compound & symmetry & case & method & remark & transition level above valence band (+2/+1) [eV] & transition level below conduction band (+2/+1) [eV] \\
\hline
TiSn$_{2}$O$_{4}$ & P4$_{2}$/mbc & missing oxygen atom (VO), at (x, y, z) = (0.34, 0.84, 0.25), Wyckoff 8g & r2SCAN with HSE06 band edges & further charges may be stable & 0.73 & 1.22 \\